HSE06 + SOC run on Zn0.6875Cd0.3125S0.8125Te0.1875/Hg0.4375Zn0.5625S grown on ZnSe(001) finished: CBM of the second layer relative to the first layer = -0.689 eV, VBM of the first layer relative to the second layer = 0.312 eV, theoretical band gap E_g of the first layer = 2.096 eV, theoretical band gap E_g of the second layer = 1.719 eV
r2SCAN+rVV10 run on Rb2CePaSe4 (space group P2/m) finished: J_s = 0.14 T, Fermi-level spin polarization = 95 %
HSE06 run on LiCa4Ga3N6 (space group Im-3m) (remark: without LO-TO splitting) finished: top zone-centre optical mode = 971 cm⁻¹
r2SCAN run on Sn2RhLa2 (space group #12) finished: Sn 5s orbital occupancy per atom = 1.4, E_F-referenced center of mass of the occupied Sn 5s partial DOS = -7.36 eV, Sn 5p orbital occupancy per atom = 2.8, E_F-referenced center of mass of the occupied Sn 5p partial DOS = -2.06 eV
MS2 run on ordered Ga0.5Al0.5P (space group #115) finished: atomic volume = 20.6 Å^3/atom
r2SCAN+rVV10 run on Zn2CuLuTe4 (space group #160) finished: theoretical band gap E_g = 0.81 eV
r2SCAN run on ordered Mo3Ga0.5Al0.5 (space group #200) finished: absorption cross section per unit volume of a small sphere in water from 400 to 700 nm = 9.0 μm²/μm³, absorption cross section per unit volume of a small sphere in water from 700 to 1350 nm = 3.3 μm²/μm³
r2SCAN+rVV10 shifted to the HSE06 gap run on CdHgGeSe4 (space group #82) finished: long-wavelength index of refraction = 2.82, clamped-ion dielectric permittivity ε(∞) = 7.96, real refractive index (589 nm) = 3.17, optical anisotropy Δn in the long-wavelength limit = 0.062, birefringence at a wavelength of 589 nm = 0.055, direct optical absorption onset E_onset at 1 μm⁻¹ = 1.54 eV
r2SCAN+rVV10 run on RuFe2P4 (space group #31) finished: D_calc = 6.33 g/cm^3, cohesive energy of the solid = 4.89 eV per atom, D(E_F) = 0.04 per eV per atom
r2SCAN run on BeLi2Cl4 (space group #62) finished: E_above_hull = 0.0 meV per atom, cohesive energy of the solid = 3.64 eV per atom, D_calc = 2.07 g/cm^3
r2SCAN run on Ga4Zn2Zr3 (space group #12) finished: perceptual lightness L* = 75, CIELAB a* (+ red, − green) = 0.00, CIE b* = 3, C* (CIELAB color) = 3
v2-sregTM run on Ag2TeI4 (space group #87) (remark: doubtful) finished: hole effective mass (harmonic mean over directions) = 2.514 m0
r2SCAN+rVV10 run on GdS2H2Cl (space group #11) finished: magnetic moment at the Gd site = 6.99 Bohr magnetons
HSE06 + SOC run on InSiTe3 (space group #12) finished: conductivity-to-relaxation-time ratio (undoped, most conductive direction, 600 K) = 0.0013 ×10¹⁸ per Ω m s, conductivity-to-relaxation-time ratio (undoped, most conductive direction, 900 K) = 0.045 ×10¹⁸ per Ω m s, second-highest principal conductivity over scattering time at 600 K without doping = 0.00093 ×10¹⁸ per Ω m s, second-highest principal conductivity over scattering time at 900 K without doping = 0.033 ×10¹⁸ per Ω m s, electrical conductivity divided by relaxation time (undoped, third-best conducting axis, 600 K) = 0.00053 ×10¹⁸ per Ω m s, electrical conductivity divided by relaxation time (undoped, third-best conducting axis, 900 K) = 0.023 ×10¹⁸ per Ω m s
r2SCAN run on Mn2CoTe4 (space group #12) finished: Co 3d orbital occupancy per atom = 7.9, E_F-referenced center of mass of the occupied Co 3d partial DOS = -1.91 eV, Mn 3d orbital occupancy per atom = 5.5, E_F-referenced center of mass of the occupied Mn 3d partial DOS = -3.61 eV, Te 5s orbital occupancy per atom = 1.9, E_F-referenced center of mass of the occupied Te 5s partial DOS = -11.67 eV
r2SCAN run on In3Pt5 (space group #160) finished: atomic volume = 18.8 Å^3/atom
r2SCAN run on In2YLa (space group #47) (remark: metallic, and in good metals electrons carry most of the heat) finished: Pugh's ratio B/G = 1.86, longitudinal sound velocity = 3.77 km s⁻¹, transverse elastic wave velocity v_t = 2.11 km s⁻¹, average elastic wave velocity v_m = 2.35 km s⁻¹, T_D = 229 K, minimum lattice thermal conductivity κ_min = 0.48 W/(m K)
r2SCAN run on InZn7Y2 (space group #115) (remark: metallic, and in good metals electrons carry most of the heat) finished: Pugh's ratio B/G = 2.17, longitudinal sound velocity = 4.45 km s⁻¹, transverse elastic wave velocity v_t = 2.38 km s⁻¹, average elastic wave velocity v_m = 2.66 km s⁻¹, T_D = 299 K, minimum lattice thermal conductivity κ_min = 0.73 W/(m K)
r2SCAN run on SrFrF3 (space group #221), neutral Fr vacancy defect (VFr), supercell size: 35 atoms finished: mean outward NN displacement Δr around the defect = 0.209 Å, largest atomic shift in the host crystal = 0.238 Å
r2SCAN run on TaZrB2 (space group #38) finished: plasma frequency = 4.82 eV, v_F,rms = 5.94 ×10⁵ m/s, λ × ρ_0 = 13.0 ×10⁻¹⁶ Ω m², minimum plasma frequency = 3.43 eV, Drude plasma energy (maximum over directions) = 6.62 eV, ρλ product along the best axis = 7.24 ×10⁻¹⁶ Ω m²
r2SCAN run on Ru2Si deposited on GaAs (110) finished: interface energy E_int = 0.52 J/m²
r2SCAN+U run on AlCoO3 (space group #148) finished: atomic volume = 8.5 Å^3/atom
r2SCAN+U+rVV10 and HSE06 run on MnK4Br6 (space group #167) finished: clamped-ion dielectric permittivity ε(∞) = 2.80, ionic part of the relative permittivity = 3.33, index of refraction (n) = 1.67, Δn = 0.004, reflectance R (hν < E_g) = 0.063, α_el = 31.2 Å³ per formula unit
HSE06 run on β-Ga2O3 (space group #12), defect pair of a C dopant on an O site and a S dopant on an O site (CO–SO) (remark: C_O–S_O(+6) may not be converged; the host may rearrange around C_O–S_O(+6); C_O(+5) may not be converged; S_O(+4) may not be converged; the host may rearrange around S_O(+4)) finished: association energy (Fermi level at the host's own trapped hole's level, positive means attraction) = -3.22 eV
r2SCAN+rVV10 run on Na2ThAs2 (space group P-3m1) finished: m_h* (ab plane) = 0.92 m0, effective hole mass along the crystallographic c axis = 1.2 m0
LDA run on Rh3WTi2 (space group #123) (remark: doubtful: it includes the strain energy of another functional's geometry) finished: E_f = -0.52 eV per atom
r2SCAN+rVV10 run on NpAuCsS3 (space group #63) finished: conduction-band density-of-states effective mass = 6.2 m0, conduction band effective density of states N_c at room temperature = 3.8e+20 per cm³, E(next same-spin CB) − E(lowest CB) = 0.00 eV, opposite-spin CB edge relative to the overall CB minimum = 0.77 eV, hole effective mass m_p* = 2.0 m0, m*_DOS,h = 1.6 m0
r2SCAN run on AgAs3S5 (space group #12) finished: atomic volume = 21.2 Å^3/atom
r2SCAN run on 14H-SiC (remark: signs depend on the cell's orientation) finished: piezoelectric constant e15 = 0.03 C/m2, piezoelectric constant e22 = 0.00 C/m2, piezoelectric constant e31 = 0.00 C/m2, piezoelectric constant e33 = 0.02 C/m2
HSE06 run on MgFe2I8 (space group C2/m) finished: theoretical band gap E_g = 2.13 eV
HSE06 + SOC run on Hg0.625Cd0.375S0.3125Se0.6875/ZnTe grown on CdS0.75Te0.25(001) finished: CBM of the second layer relative to the first layer = 2.071 eV, VBM of the first layer relative to the second layer = -0.533 eV, theoretical band gap E_g of the first layer = 0.464 eV, theoretical band gap E_g of the second layer = 2.001 eV
r2SCAN run on GaZn6Rh5 (space group #71) finished: interband ε_2 at 0.5 eV = 58, interband ε_2 at 0.75 eV = 35, interband ε_2 at 1 eV = 29, interband ε_2 at 1.25 eV = 32, interband ε_2 at 1.5 eV = 28, interband ε_2 at 2 eV = 21